{"compound": "wurtzite ZnS", "space_group": "P63mc", "system": "+1% uniaxial strain along [0001]", "method": "Stillinger-Weber (force field)", "lowest Γ-point phonon frequency excluding acoustic modes (imaginary reported as negative) [cm⁻¹]": 83.16}
{"compound": "RhPtNiAl3", "space_group": "P4mm", "method": "DFT (PBEsol)", "lowest Γ-point phonon frequency excluding acoustic modes (imaginary reported as negative) [cm⁻¹]": 82.13, "ab-plane electron-phonon resistivity at 300 K [μΩ-cm]": 13.38, "phonon contribution to the c-axis resistivity at 300 K [μΩ-cm]": 13.12, "electron-phonon interaction constant lambda": 0.449, "average distance an electron travels between collisions at 300 K [nm]": 15.58}
{"compound": "GaAl2AsN4", "space_group": "I-42m", "method": "PET-OMat-S (machine-learned potential)", "lowest Γ-point phonon frequency excluding acoustic modes (imaginary reported as negative) [cm⁻¹]": 133.1}
{"compound": "CrB-type calcium monosilicide", "system": "ε_biax = +0.8% in the (001) plane", "method": "PET-OMAD-S (machine-learned potential)", "lowest Γ-point phonon frequency excluding acoustic modes (imaginary reported as negative) [cm⁻¹]": 158.7}
{"compound": "SnSi7", "space_group": "P-43m", "system": "ε_biax = +0.5% in the (001) plane", "method": "DFT (PBE)", "lowest Γ-point phonon frequency excluding acoustic modes (imaginary reported as negative) [cm⁻¹]": 97.98}
{"compound": "GaBPSb", "space_group": "P3m1", "method": "DFT (PBEsol)", "lowest Γ-point phonon frequency excluding acoustic modes (imaginary reported as negative) [cm⁻¹]": 73.74}
{"compound": "TiNbCN", "space_group": "P3m1", "method": "DFT (PBEsol)", "lowest Γ-point phonon frequency excluding acoustic modes (imaginary reported as negative) [cm⁻¹]": 137.0, "ab-plane electron-phonon resistivity at 300 K [μΩ-cm]": 37.46, "phonon contribution to the c-axis resistivity at 300 K [μΩ-cm]": 34.42, "electron-phonon interaction constant lambda": 0.532, "average distance an electron travels between collisions at 300 K [nm]": 3.629}
{"compound": "AlGa2PSb2", "space_group": "I-4m2", "method": "PET-OMat-S (machine-learned potential)", "lowest Γ-point phonon frequency excluding acoustic modes (imaginary reported as negative) [cm⁻¹]": 58.23, "lattice thermal conductivity (κxx + κyy + κzz)/3 at 300 K [W m-1 K-1]": 16.87, "phonon thermal conductivity perpendicular to the c-axis at 300 K [W m-1 K-1]": 18.74, "mean κ_lat of the monoisotopic crystal at T = 300 K [W m-1 K-1]": 17.20}
{"compound": "ε-FeSi", "space_group": "P213", "system": "at 3 GPa", "method": "DFT (PBEsol)", "lowest Γ-point phonon frequency excluding acoustic modes (imaginary reported as negative) [cm⁻¹]": 215.5, "lattice thermal conductivity (κxx + κyy + κzz)/3 at 300 K [W m-1 K-1]": 25.39, "mean κ_lat of the monoisotopic crystal at T = 300 K [W m-1 K-1]": 26.01, "experiment": "FeSi (P213) at ambient pressure: thermal conductivity = 10.1 W/(m K) (293 K)"}
{"compound": "cubic indium phosphide", "space_group": "F-43m", "system": "-1% [111] uniaxial strain", "method": "GFN1-xTB (tight binding)", "lowest Γ-point phonon frequency excluding acoustic modes (imaginary reported as negative) [cm⁻¹]": 334.4}
{"compound": "hafnium germanate", "space_group": "P4/mmm", "method": "DFT (PBEsol)", "lowest Γ-point phonon frequency excluding acoustic modes (imaginary reported as negative) [cm⁻¹]": -551.9}
{"compound": "BeZnS2", "space_group": "R3m", "method": "DFT (PBEsol)", "lowest Γ-point phonon frequency excluding acoustic modes (imaginary reported as negative) [cm⁻¹]": 110.3, "lattice thermal conductivity (κxx + κyy + κzz)/3 at 300 K [W m-1 K-1]": 27.56, "c-axis component of the lattice thermal conductivity tensor at 300 K [W m-1 K-1]": 23.45, "mean κ_lat of the monoisotopic crystal at T = 300 K [W m-1 K-1]": 29.83}
{"compound": "sodium hydrogen difluoride", "space_group": "R-3m", "system": "at 4 gigapascals", "method": "DFT (LDA)", "lowest Γ-point phonon frequency excluding acoustic modes (imaginary reported as negative) [cm⁻¹]": 194.5}
{"compound": "A15 IrV3", "method": "DFT (PBEsol)", "lowest Γ-point phonon frequency excluding acoustic modes (imaginary reported as negative) [cm⁻¹]": 136.0}
{"compound": "MgSrSeTe", "space_group": "R3m", "method": "PET-OMat-S (machine-learned potential)", "lowest Γ-point phonon frequency excluding acoustic modes (imaginary reported as negative) [cm⁻¹]": 82.05}
{"compound": "W2CrCN2", "space_group": "Amm2", "method": "PET-OMat-S (machine-learned potential)", "lowest Γ-point phonon frequency excluding acoustic modes (imaginary reported as negative) [cm⁻¹]": 106.0}
{"compound": "beta-tin", "space_group": "I4_1/amd", "method": "DFT (PBEsol)", "lowest Γ-point phonon frequency excluding acoustic modes (imaginary reported as negative) [cm⁻¹]": 42.48}
{"compound": "AlBNP", "space_group": "P3m1", "system": "+2.4% biaxial strain in the (0001) plane", "method": "DFT (PBEsol)", "lowest Γ-point phonon frequency excluding acoustic modes (imaginary reported as negative) [cm⁻¹]": 174.3, "lattice thermal conductivity (κxx + κyy + κzz)/3 at 300 K [W m-1 K-1]": 140.5, "phonon thermal conductivity perpendicular to the c-axis at 300 K [W m-1 K-1]": 160.1, "c-axis component of the lattice thermal conductivity tensor at 300 K [W m-1 K-1]": 101.4, "mean κ_lat of the monoisotopic crystal at T = 300 K [W m-1 K-1]": 143.3}
{"compound": "rock-salt LaTe", "space_group": "Fm-3m", "system": "-3% biaxial strain in the (111) plane", "method": "MACE-MPA-0 (machine-learned potential)", "lowest Γ-point phonon frequency excluding acoustic modes (imaginary reported as negative) [cm⁻¹]": 134.8}
{"compound": "lanthanum yttrium oxide", "space_group": "P3m1", "system": "at 6 gigapascals", "method": "DFT (PBEsol)", "lowest Γ-point phonon frequency excluding acoustic modes (imaginary reported as negative) [cm⁻¹]": 128.6, "lattice thermal conductivity (κxx + κyy + κzz)/3 at 300 K [W m-1 K-1]": 7.959, "phonon thermal conductivity perpendicular to the c-axis at 300 K [W m-1 K-1]": 7.679, "c-axis component of the lattice thermal conductivity tensor at 300 K [W m-1 K-1]": 8.518, "mean κ_lat of the monoisotopic crystal at T = 300 K [W m-1 K-1]": 7.960}
{"compound": "hafnium(IV) nitride", "space_group": "I-43d", "method": "DFT (PBEsol)", "lowest Γ-point phonon frequency excluding acoustic modes (imaginary reported as negative) [cm⁻¹]": 60.72, "average high-frequency dielectric constant": 6.601, "long-wavelength index of refraction (isotropic average)": 2.569, "extraordinary minus ordinary refractive index": 0.000}
{"compound": "tungsten phosphide", "space_group": "I4_1md", "method": "DFT (PBE)", "lowest Γ-point phonon frequency excluding acoustic modes (imaginary reported as negative) [cm⁻¹]": 113.0}
{"compound": "HgNaP", "space_group": "P6_3mc", "method": "DFT (PBE)", "lowest Γ-point phonon frequency excluding acoustic modes (imaginary reported as negative) [cm⁻¹]": 20.81}
{"compound": "ZnMgSe2", "space_group": "P3m1", "method": "PET-MAD-S 1.6+D3(BJ) (machine-learned potential)", "lowest Γ-point phonon frequency excluding acoustic modes (imaginary reported as negative) [cm⁻¹]": 54.70}